{"compound": "TiNb2Zn6", "space_group": "P6/mmm", "method": "r²SCAN", "mean Bader atomic volume of titanium [Å^3]": 12.0, "mean Bader atomic volume of niobium [Å^3]": 15.9, "mean Bader atomic volume of zinc [Å^3]": 15.4}
{"compound": "LiYbFeF6", "space_group": "P-1", "method": "r2SCAN+U", "mean Bader atomic volume of lithium [Å^3]": 2.9, "mean Bader atomic volume of ytterbium [Å^3]": 12.9, "mean Bader atomic volume of iron [Å^3]": 8.7, "mean Bader atomic volume of fluorine [Å^3]": 14.4}